Computed values

Task: estimate the r2SCAN meta-GGA result for CsMgAsO4 [R-3].
Answer: K/G 1.90, v$_l$ 4.47 km s⁻¹, transverse wave speed c$_T$ 2.48 km s⁻¹, average sound velocity 2.77 km s⁻¹, Debye temperature θ$_D$ 322 K and κ$_{min}$ 0.80 W/(m·K)

Q: What does r2SCAN+rVV10 give for C8H4CuN4NiS4 [P42/mmc] (at 300 K)?
A: The frequency at which the normalised accumulated lattice thermal conductivity reaches 50% is 61 1/cm and the frequency at which the normalised accumulated lattice thermal conductivity reaches 90% is 208 1/cm.

Task: estimate the r2SCAN meta-GGA result for As in place of Si at the interface of SiO2 on Si(110), abrupt model (1.59×10¹⁴ per cm²) (remark: a nearly equal site gives another shift; energies inside the oxide are probably several eV too high; an idealized interface; this method failed its lab check).
Answer: energy on the substitutional site in the interior of Si relative to the main interface site -0.02 eV, ΔE vs. main interface site (Si site, atomic layer 5 of Si) 0.00 eV, E(Si site, 3rd atomic layer of Si) − E(main interface site) 0.09 eV, site energy when replacing a host atom in the second silicon atomic layer, with the main interface site taken as zero 0.00 eV, relative energy E$_{rel}$ on a lattice site in the 1st atomic plane of Si (main interface site taken as zero) 1.24 eV and E(Si site, bulk SiO$_2$) − E(main interface site) 6.31 eV

Task: estimate the HSE06 hybrid DFT result for $\mathrm{Ge_{Co}}$ in tetragonal Co2 Si2 Zr1 [I4/mmm, #139] (1/10 substitution).
Answer: near-Fermi-level density of states (DOS, window half-width ≈ 0.4 eV) 0.341 states/eV per atom

Q: What does r2SCAN+rVV10 give for RbSnSbSe3 [P21/m]?
A: The energy above hull (E$_{hull}$) is 49 meV atom⁻¹, the E$_{coh}$ is 3.19 eV/atom, the ρ$_{calc}$ is 4.84 g/cm³ and the formation energy per atom including spin-orbit coupling is -0.649 eV/atom.

Q: What does r2SCAN+rVV10 give for trigonal Cr2 Hg1 O7 [P3$_2$, #145]?
A: The VB1–VB2 splitting is 0.00 eV.

Q: What does HSE06 + spin-orbit coupling give for holes in KNaThF6 [P-3] (remark: The holes are so heavy that they may hop rather than move in bands, which the calculation assumes)?
A: The absolute Seebeck coefficient S(T = 300 K) at doping level N = 1e+18 cm⁻³ is 818 uV/K, the absolute Seebeck coefficient S(T = 300 K) at doping level N = 1e+19 cm⁻³ is 620 uV/K, the absolute Seebeck coefficient S(T = 300 K) at doping level N = 1e+20 cm⁻³ is 422 uV/K and the absolute Seebeck coefficient S(T = 300 K) at doping level N = 1e+21 cm⁻³ is 224 uV/K.

Q: What does r2SCAN+rVV10 give for monoclinic Sn5 Te6 [C2/m, #12]?
A: The Te 5p-band center vs. E$_F$ (occupied states) is -2.71 eV.

Task: estimate the r2SCAN meta-GGA result for orthorhombic As1 Cu1 Te1 [Pnma, #62].
Answer: atomic volume 24.7 Å³ per atom

Q: What does r2SCAN meta-GGA give for tetragonal Cr2 Mn1 Ni9 [P4/mmm, #123]?
A: The DOS at the Fermi level is 1.04 per eV per atom.

Task: estimate the HSE06 hybrid DFT result for delafossite ScCuO$_2$ [R$\bar{3}$m, #166] (ε$_{biax}$ = +3% in the (0001) plane).
Answer: unit-cell parameter a 3.326 Å, c-axis lattice parameter 16.85 Å, ρ$_{calc}$ 4.336 g/cm³, nearest-neighbor distance averaged over all atoms 1.913 Å, minimum distance from Sc to its nearest neighbors 2.154 Å and longest Sc–X distance (X = first-shell neighbor) 2.154 Å
As measured, unstrained ScCuO2 (delafossite, R-3m) has a = 3.22, c = 17.099 Å.

Q: What does PBEsol + spin-orbit coupling give for orthorhombic ordered W$_{0.5}$Mo$_{0.5}$ [Cmmm, #65]?
A: The TCR at 300 K is 0.38 % per K, the ρ(77 K) is 0.65 μΩ·cm, the 8 nm wire resistivity at 300 K along the best of three axes is 15 μΩ·cm, the current-weighted carrier mean free path ℓ (300 K) is 15 nm, the Drude momentum relaxation time at 300 K is 14 fs and the electronic thermal conductivity LσT at 300 K (Wiedemann–Franz) is 130 W/(m·K).

Q: What does r2SCAN+rVV10 with HSE06 band edges give for the YSe(100)/InAs(100) contact (remark: this method failed a lab check: a barrier's change between two metals on one substrate)?
A: The n-type SBH is -0.530 eV and the p-type SBH is 0.821 eV.

Task: estimate the r2SCAN meta-GGA result for monoclinic ordered Ga$_{0.3}$Al$_{0.7}$ [C2/m, #12].
Answer: single-crystal elastic constant C44 28.1 GPa, single-crystal elastic constant C55 19.9 GPa, single-crystal elastic constant C66 26.1 GPa, single-crystal elastic constant C15 6.2 GPa, single-crystal elastic constant C25 -0.1 GPa and single-crystal elastic constant C35 2.8 GPa

Task: estimate the r2SCAN+rVV10 with HSE06 band edges result for $\mathrm{V_{Hf}}$ in monoclinic HfI$_4$ (hafnium iodide) [C2/c, #15] (at the defect's most favorable μ limit).
Answer: formation energy (charge -4, Fermi level at VBM) 14.35 eV

Q: What does r2SCAN shifted to the HSE06 gap give for Sr3CaTi4O12 [C2]?
A: The photon energy at which the direct absorption coefficient reaches 1 μm⁻¹ is 3.88 eV, the theoretical excess of the optical onset over the energy gap is 0.27 eV, the photon energy at which the direct absorption coefficient reaches 10 μm⁻¹ is 4.16 eV, the direct-transition absorption coefficient α(589 nm) is 0.00 per μm and the ideal PCE at 0.5 μm absorber thickness (direct transitions only) is 0.2 %.

Q: What does r2SCAN+rVV10 give for monoclinic Te6 Tl2 U3 [C2/m, #12]?
A: The principal component of the electric field gradient at the thallium site is -2.53 ×10²¹ V/m² and the EFG asymmetry parameter η at the Tl site is 0.13.

Task: estimate the r2SCAN meta-GGA result for Ga on Zr's site next to Si on Zr's site in monoclinic ZrO2 [P21/c] (remark: a level of Ga_Zr–Si_Zr may be missing).
Answer: E$_b$ for $\mathrm{Ga_{Zr}}^{0}$ + $\mathrm{Si_{Zr}}^{0}$ ⇌ ($\mathrm{Ga_{Zr}}$-$\mathrm{Si_{Zr}}$)$^{0}$ (isolated defects minus complex) 0.99 eV and E$_b$ for $\mathrm{Ga_{Zr}}^{-}$ + $\mathrm{Si_{Zr}}^{0}$ ⇌ ($\mathrm{Ga_{Zr}}$-$\mathrm{Si_{Zr}}$)$^{-}$ (isolated defects minus complex) 0.72 eV

Q: What does r2SCAN meta-GGA give for orthorhombic C1 Mn1 V1 [P2$_1$2$_1$2, #18]?
A: The max. atomic moment is 2.18 μB, the magnetization is 0.64 T, the magnitude of the spin polarization at the Fermi level is 42 % and the ferromagnetic stabilization energy relative to the lowest competing magnetic order is 24 meV per magnetic atom.

Task: estimate the r2SCAN meta-GGA result for epsilon-tricobalt nitride.
Answer: magnetic moment 0.00 μB per atom

Q: What does r2SCAN+rVV10 give for C6H15ClN2S [P-1]?
A: The single-crystal elastic constant C44 is 1.5 GPa, the single-crystal elastic constant C55 is 7.9 GPa, the single-crystal elastic constant C66 is 6.9 GPa, the single-crystal elastic constant C14 is 1.0 GPa, the single-crystal elastic constant C15 is -0.3 GPa and the single-crystal elastic constant C16 is -1.6 GPa.

Task: estimate the r2SCAN+rVV10 result for IrAs$_3$(110)/BaSiO$_3$(001).
Answer: work of interfacial separation 0.64 J/m2, shortest nearest-neighbour distance across the interface 2.03 Å and interfacial dipole energy 1.73 eV

Task: estimate the r2SCAN meta-GGA result for rhombohedral Sr$_3$WO$_6$ (tristrontium tungstate) [R$\bar{3}$, #148].
Answer: theoretical electronic band gap 3.69 eV

Task: estimate the r2SCAN+rVV10 result for In7GaP8 [F-43m].
Answer: pressure coefficient dω/dp of the highest optical phonon 5.9 cm-1/GPa, Gruneisen parameter of the highest phonon mode 1.24, minimum of −∂ln ω$_i$/∂ln V over modes with ω$_i$ ≥ 50 cm-1 -1.9 and K 72 GPa

Task: estimate the r2SCAN meta-GGA result for monoclinic As2 H3 Li1 O7 [C2/m, #12].
Answer: static dielectric constant 6.0

Task: estimate the r2SCAN meta-GGA result for tetragonal Ca1 Ge2 Zn2 [I4/mmm, #139].
Answer: minimum Ge–Ge interatomic distance 2.48 Å, shortest Zn–Ge distance 2.55 Å and shortest Ca–Ge distance 3.26 Å

Q: What does r2SCAN+rVV10 give for the 2D heterostructure ZrNBr/WS$_2$?
A: The binding energy E$_b$ is 15.64 meV Å⁻², the interlayer distance d is 3.46 Å and the interface dipole potential step is -0.066 eV.

Task: estimate the WC result for BaF2 [P63/mmc] (at 8 GPa).
Answer: harmonic average of the effective mass of holes over crystal directions 2.026 mₑ and median of the energy distribution of optical transitions 12.75 eV

Q: What does r2SCAN+rVV10 give for P63/mmc Zn(10-10) on Fm-3m CaS(100) (remark: this method failed a lab check: work of separation)?
A: The work of interfacial separation is 0.639 J/m2.

Q: What does GAM give for $\mathrm{V_{Se}}^{0}$ (3-fold site) in a sheet of Al2 Mg2 S2 Se3 (36-atom host supercell, chemical potentials taken from the elemental phases) (remark: doubtful: it includes the strain energy of another functional's geometry)?
A: The E$_f$ is 3.53 eV.

Task: estimate the SevenNet-0 (machine-learned potential) result for the (11$\bar{2}$0) face of trigonal I1 Mg1 O6 Tl1 [P312, #149] (d$_{slab}$ = 7.8 Å).
Answer: specific surface energy 0.94 J/m2

Task: estimate the r2SCAN+U result for rhombohedral In2 Ni1 O6 Ti1 [R3, #146].
Answer: E(VB) − E(VB−1) in the spin channel of the valence-band maximum 0.00 eV